{"compound": "BeCeRbSe3", "space_group": "P21/m", "method": "r²SCAN+rVV10", "4p-projected electron count per Rb site in the occupied bands": 6.0, "normalized first moment of the occupied Rb 4p projected density of states about the VBM [eV]": -11.74, "5d-projected electron count per Ce site in the occupied bands": 1.7, "4f-projected electron count per Ce site in the occupied bands": 1.2, "normalized first moment of the occupied Ce 4f projected density of states about the VBM [eV]": -0.30, "4p-projected electron count per Se site in the occupied bands": 4.7}
{"compound": "Ga2NiPd", "space_group": "P21", "method": "r²SCAN", "4p-projected electron count per Ga site in the occupied bands": 2.2, "centroid of the occupied Ga 4p PDOS (E_F = 0) [eV]": -4.06}
{"compound": "C12H17OP", "space_group": "P21", "method": "r²SCAN+rVV10", "2p-projected electron count per O site in the occupied bands": 5.0, "normalized first moment of the occupied O 2p projected density of states about the VBM [eV]": -1.64}
{"compound": "C2CoGaV4", "space_group": "P-6m2", "method": "r²SCAN", "4p-projected electron count per Ga site in the occupied bands": 2.3, "centroid of the occupied Ga 4p PDOS (E_F = 0) [eV]": -3.63, "2p-projected electron count per C site in the occupied bands": 3.3, "centroid of the occupied C 2p PDOS (E_F = 0) [eV]": -4.66}